Co2VTi in P4/mmm by r2SCAN meta-GGA (remark: metallic, and in good metals electrons carry most of the heat) => Pugh's ratio B/G 2.01, speed of sound (longitudinal) 6.59 km s⁻¹, S-wave velocity VS 3.60 km s⁻¹, average speed of sound 4.02 km s⁻¹, Debye characteristic temperature 513 K, κL,min 1.4 W/mK